HfNbC2 in R-3m by MACE-MPA-0 (machine-learned potential) → softest optical mode frequency at q = 0 (negative if unstable) 129.5 cm⁻¹
Cs₄SbP₃ in Pmmm by r2SCAN+rVV10 → net magnetization 0.0 μB per atom
TaWSi4 in Cmmm by MACE-MPA-0 (machine-learned potential) → average volume per atom 14 Å³ per atom
Nb₃Al₅ in P4/mmm by r2SCAN meta-GGA → average volume per atom 16 Å³ per atom